With r²SCAN, we obtain for trigonal CuAsSe [P-3m1, No. 164] a bare intraband plasma frequency ħω_p of 3.18 eV, a lowest unscreened intraband plasma energy over electric-field directions of 3.08 eV, a position of the lowest plasmon resonance of 17.77 eV, a solar energy absorption of an opaque layer of 58 %, a T_lum (film thickness 10 nm) of 47 % and a width of the hyperbolic frequency range of 0.00 eV.
With r²SCAN+D4, we obtain for AgCu2Al2In2 [Amm2] a computed band gap of 0.00 eV.
With r²SCAN+rVV10, we obtain for a cubic TiC(100)/hexagonal WC(10-10) junction an ideal work of separation of 3.15 J/m2, a smallest cross-interface atomic separation of 1.52 Å and a Φ(film) − Φ(substrate) of -0.885 eV.
Calculations on monoclinic SrMg3SnN4 [Cm, No. 8] (under biaxial strain of +2.25% in the (001) plane) with HSE yield a computed band gap of 2.12 eV.
Calculations on tetragonal Sc2MgGa2 [P4/mbm, No. 127] with r²SCAN yield a Tc (μ* = 0.10) of 0.88 K and a Tc (μ* = 0.16) of 0.13 K.
With r²SCAN+rVV10, we obtain for monoclinic TlIn2(BO3)3 [C2/c, No. 15] an effective mass of electrons of 0.50 mₑ.
Calculations on trigonal Be4Zn2Se5Te [P3m1, No. 156] (under biaxial strain of +1% in the (0001) plane) with r²SCAN yield a computed smallest valence-to-conduction band gap at the same k-point of 2.417 eV.
Calculations on tetragonal C12H12Ag2N8Zn [P-421c, No. 114] with r²SCAN+rVV10 (remark: without LO-TO splitting) yield an ω_max(Γ) of 3261 cm-1.
With PET-MAD-S 1.6 (machine-learned potential), we obtain for Li2InAsS4 [I-42m] a stiffness matrix element C44 of 12.15 GPa, a Poisson's ratio from the Hill-averaged bulk and shear moduli of 0.308, a polycrystalline longitudinal elastic wave velocity vl of 3.937 km/s, a speed of sound (shear waves, polycrystal) of 2.076 km/s and an elastic-constant Debye temperature TD of 246.6 K.
Calculations on tetragonal SrCu2SiS4 [I-42m, No. 121] with r²SCAN (remark: without LO-TO splitting) yield an ω_max(Γ) of 521 cm-1.
With PET-OMat-S (machine-learned potential), we obtain for In4AsP3 [Pm-3m] (-2% uniaxial strain along [110]) a lowest zone-center optical phonon frequency (negative if imaginary) of 28.61 cm-1.
With r²SCAN, we obtain for La2IrSn [P21/m] a wavelength at the reflectance minimum of 520 nm and a reflectance at the dip minimum of 39 %.
Calculations on the tetragonal Fe4Rh3Ir9(001) surface [P4/mmm, No. 123] with r²SCAN yield an E_surf of 2.64 J/m2.
With GFN1-xTB (tight binding), we obtain for Pb5Se4Te [R-3m] (+2% biaxial strain in the (0001) plane) a ΔE vs. the undeformed cell of 5.792 meV/atom and a mean in-plane stress (negative in compression) of 1.702 GPa.
Calculations on orthorhombic InAl2N3 [Cmc21, No. 36] (for T = 600 K) with r²SCAN yield a lattice thermal conductivity (κl) along [100] of 23 W/(m·K), a b-direction phonon thermal conductivity kph of 24 W/(m·K) and a c-axis lattice thermal conductivity of 25 W/(m·K).
With r²SCAN, we obtain for B32 LiGa an intraband plasma frequency Ωp of 2.0 eV, a r.m.s. band velocity at the Fermi level of 0.45 ×10⁶ m/s, a logarithmic average phonon frequency ω_log of 14 meV, a coupling-weighted RMS phonon energy of 21 meV, an EPC constant λ × second moment of the phonon energy ⟨ω²⟩ of 100 meV² and a phonon energy ħω where cumulative λ(ω) reaches λ/2 of 19 meV.